| Compound | Space group | Method | Result |
|---|---|---|---|
| Sn₅Ge₇ | Cm | GGA-PBEsol | cell volume V 660.5 Å³; number of atoms in the cell 24; volume per atom 27.52 Å³ |
| UAs₂S₆ | P4₂/m | r2SCAN+rVV10 | cell volume V (18 atoms) 479.0 Å³; volume per atom 26.61 Å³ |